{"compound": "La₆Rh₂Ag", "space_group": "No. 162", "method": "r2SCAN", "volume of the unit cell (Z = 1) [Å³]": 319.0, "volume per atom [Å³]": 35.44}
{"compound": "Ca7Bi4Al4O7", "space_group": "C2/c", "method": "r2SCAN", "unit-cell volume (88 atoms) [Å³]": 1969, "volume per atom [Å³]": 22.38}
{"compound": "ordered WSe₁.₅Te₀.₅", "space_group": "No. 187", "method": "PET-OMAD-S+D3(BJ) (machine-learned potential)", "conventional cell volume [Å³]": 237.7, "number of atoms in the cell": 12}
{"compound": "Li2In2GeSe6", "space_group": "Cc", "method": "vdW-DF-cx", "volume of the unit cell (44 atoms) [Å³]": 1124, "volume per atom [Å³]": 25.54}
{"compound": "MnFePtCo", "space_group": "Pmmm", "method": "SevenNet-l3i5 (machine-learned potential)", "unit-cell volume [Å³]": 50.15, "number of formula units Z": 1}
{"compound": "AlLuO₃", "space_group": "No. 164", "method": "SevenNet-0 (machine-learned potential)", "volume of the unit cell [Å³]": 107.4, "number of formula units Z": 2}
{"compound": "CoVAl", "space_group": "No. 107", "method": "MACE-MPA-0 (machine-learned potential)", "conventional cell volume [Å³]": 74.63, "number of atoms in the cell": 6}
{"compound": "YGa₃", "space_group": "No. 221", "method": "r2SCAN", "volume of the conventional unit cell (Z = 1) [Å³]": 76.49, "volume per atom [Å³]": 19.12}
{"compound": "Ca2ZrRuO6", "space_group": "P4/mmm", "method": "SevenNet-0 (machine-learned potential)", "remark": "not the ground state", "cell volume [Å³]": 133.7, "number of formula units Z": 1}
{"compound": "NaHg₂GaTe₄", "space_group": "No. 121", "method": "r2SCAN", "cell volume V (16 atoms) [Å³]": 558.0, "volume per atom [Å³]": 34.87}
{"compound": "Na₃TbHfO₅", "space_group": "No. 2", "method": "r2SCAN", "unit cell volume (Z = 2) [Å³]": 259.8, "volume per atom [Å³]": 12.99}
{"compound": "monoclinic KCrF₃", "method": "PBE", "unit-cell volume (Z = 4) [Å³]": 306.8}